Simulation summary

r²SCAN predicts that Pd<sub>2</sub>CuV (space group P4/mmm) has a unit cell volume of 54.30 Å³ and a number of atoms in the cell of 4.
vdW-DF-cx gives MgBaAsF (space group P4/nmm) a cell volume (Z = 2) of 181.6 Å³.
GGA-PBEsol gives SnPd<sub>2</sub>Ti (space group I4/mmm) a volume of the unit cell (Z = 2) of 129.3 Å³ and a volume per atom of 16.16 Å³.
GGA-PBEsol predicts that ZnPt<sub>2</sub>Sc (space group P6<sub>3</sub>/mmc) has a volume of the unit cell (8 atoms) of 133.3 Å³.
GGA-PBE gives Ti2CaBaO6 (space group Amm2) a unit-cell volume of 253.5 Å³ and a number of formula units Z of 2.
r2SCAN+U predicts that FeLi<sub>2</sub>SiO<sub>4</sub> (space group P2/c) has a cell volume V (16 atoms) of 131.5 Å³ and a volume per atom of 8.220 Å³.
r2SCANh predicts that CsLiS (space group P213) has a conventional cell volume of 323.9 Å³ and a number of atoms in the cell of 12.
r2SCAN+rVV10 predicts that ScZrPS6 (space group C2/c) has a unit cell volume (36 atoms) of 870.5 Å³.